Task: estimate the PET-OMAD-S (machine-learned potential) result for Mg2CdZn2Se5 (space group I-4m2, No. 119).
Answer: volume of the unit cell 499.2 Å³ and number of atoms in the cell 20

Q: What does r2SCAN+rVV10 give for CuIn (space group R-3m, No. 166)?
A: The cell volume V (hexagonal axes, 6 atoms) is 104.5 Å³.

Q: What does PET-OMat-S (machine-learned potential) give for fluorite-type CoSi2 (space group Fm-3m)?
A: The conventional cell volume (12 atoms) is 153.7 Å³.

Q: What does SevenNet-0 (machine-learned potential) give for SrMg2P2O8 (space group R-3, No. 148)?
A: The volume of the unit cell (hexagonal axes) is 461.2 Å³, the number of atoms in the cell is 39 and the volume per atom is 11.83 Å³.

Q: What does rVV10 give for TiZr3S4Se4 (space group P3m1, No. 156)?
A: The unit cell volume is 283.4 Å³ and the number of formula units Z is 1.

Task: estimate the DFT-r2SCAN result for Sc31AsO64 (space group Cm).
Answer: volume of the conventional unit cell (Z = 2) 2033 Å³ and volume per atom 10.59 Å³

Task: estimate the DFT-PBE result for Sc3TiVSi5 (space group Ama2, No. 40).
Answer: conventional cell volume (Z = 4) 656.0 Å³

Q: What does DFT-r2SCAN give for antiperovskite Ti3InC (space group Pm-3m)?
A: The volume of the unit cell is 75.80 Å³ and the number of formula units Z is 1.

Q: What does DFT-r2SCAN give for SnSi3 (space group R3m)?
A: The unit cell volume (hexagonal axes) is 282.4 Å³ and the number of atoms in the cell is 12.

Task: estimate the DFT-r2SCAN result for Sc2Y2AlN5 (space group C2/m, No. 12).
Answer: unit-cell volume (20 atoms) 243.6 Å³

Q: What does DFT-PBE give for TiPdGe (space group P-62m)?
A: The unit cell volume is 142.8 Å³ and the number of formula units Z is 3.

Task: estimate the SevenNet-0 (machine-learned potential) result for Zn2PbO4 (space group Cmmm, No. 65).
Answer: unit-cell volume 184.4 Å³ and number of formula units Z 2

Q: What does DFT-PBEsol give for Al2B5N4As3 (space group Imm2, No. 44)?
A: The unit-cell volume is 329.5 Å³ and the number of atoms in the cell is 28.

Task: estimate the PET-MAD-S 1.6 (machine-learned potential) result for In3BN4 (space group Pm, No. 6).
Answer: conventional cell volume 206.7 Å³ and number of atoms in the cell 16

Task: estimate the DFT-PBEsol result for YSc2GaN4 (space group Pmm2).
Answer: volume of the unit cell (Z = 1) 93.44 Å³

Q: What does DFT-r2SCAN give for YV2Pd9 (space group P4/mmm, No. 123)?
A: The volume of the unit cell (12 atoms) is 185.0 Å³.